DFT results

We ran HSE06 on monoclinic RbCu2Sc3Te6 (rubidium copper scandium telluride) (space group #12) and found that its computed Eg is 0.64 eV.